Computed values

Crystal; Space group; Case; Theory; Remark; Result
a-Al0.62Y0.21Hf0.17O1.585; -; -; r2SCAN+rVV10; a learned potential made the glass; "constant-volume specific heat (harmonic approximation, 100 K) 0.172 J g⁻¹ K⁻¹; constant-volume specific heat (harmonic approximation, 150 K) 0.278 J g⁻¹ K⁻¹; constant-volume specific heat (harmonic approximation, 200 K) 0.367 J g⁻¹ K⁻¹; constant-volume specific heat (harmonic approximation, 250 K) 0.437 J g⁻¹ K⁻¹; constant-volume specific heat (harmonic approximation, 300 K) 0.492 J g⁻¹ K⁻¹; constant-volume specific heat (harmonic approximation, 400 K) 0.565 J g⁻¹ K⁻¹"
triclinic C14H17NO2S3; P-1, #2; -; r2SCAN+rVV10; -; "per-atom electron population of the occupied N(2p) states 3.6; DOS-weighted average of E − E_VBM over occupied N 2p states -5.82 eV; per-atom electron population of the occupied S(3p) states 3.2; DOS-weighted average of E − E_VBM over occupied S 3p states -2.94 eV"
hexagonal Ga1 Ge1 Sr1(10-10) surface; P6_3/mmc, #194; terminated by 0.5 Sr (out of 2 Sr) over Ga (out of GaGe), Ge (out of GaGe), 1.5 Sr (out of 2 Sr) and GaGe; r²SCAN; -; γ_surf 0.91 J/m2
tetragonal Mg1 Rb2 Si1 Te4; I-42m, #121; -; HSE06; -; calculated band gap 2.14 eV